Simulation summary

| crystal | space group | method | result |
|---|---|---|---|
| TiAg5 | P4/mmm | DFT (PBEsol) | unit cell volume 99.27 Å³; number of atoms in the cell 6 |
| La2AuSb4 | P-4m2 | r2SCAN+rVV10 | unit cell volume 201.8 Å³; number of atoms in the cell 7 |
| LuHfNbO6 | Cc | HSE06 hybrid DFT | unit cell volume 419.4 Å³; number of atoms in the cell 36; volume per atom 11.65 Å³ |
| Cm2WN4 | No. 70 | r2SCAN meta-GGA | unit cell volume (56 atoms) 879.8 Å³ |